DFT results

1. PtAl₅ [P3̄m1]: DFT (PBEsol) volume per atom 15.8 A^3/atom
2. Ga–O glass (40 at.% Ga and 60 at.% O), Ge incorporated on the Ga site (Ge_Ga), mean value for the sites sampled: hybrid DFT (HSE06) (remark: this method missed its lab check; a learned potential made the glass) vertical charge transition level above the VBM, charge 0 to +1 1.97 eV, energy separation from the vertical 0 → +1 level up to the conduction band edge 1.78 eV, vertical charge transition level above the VBM, charge -1 to 0 1.52 eV, energy separation from the vertical -1 → 0 level up to the conduction band edge 2.23 eV
3. Rh2AuAl8 [C2/m]: DFT (r2SCAN) volume per atom 15.4 A^3/atom
4. Ba₂Ir₂Sn [C2/c]: DFT (r2SCAN) calculated band gap Eg 0.00 eV
5. Al₅BN₆ [P31m], under uniaxial strain of +1% in the [0001] direction: hybrid DFT (HSE06) calculated Eg (direct) 5.993 eV
6. La₄SiTe₃ [I4/mmm]: r2SCAN+rVV10 main component Vzz of the EFG tensor at Si -1.81 ×10²¹ V/m², ηQ(Si) 0.00
7. arsenic mononitride (AsN) [Cm]: r2SCAN+rVV10 B/G ratio 1.56, vl 3.04 km/s, shear wave velocity 1.79 km/s, average elastic wave velocity vm 1.98 km/s, Debye temperature (ΘD) 206 K, glass limit of κ_lat 0.45 W/(m K)
8. C₈H₅IN₄ [P1̄], at 3 GPa: HSE06+D3(BJ) volume per atom 10.4 A^3/atom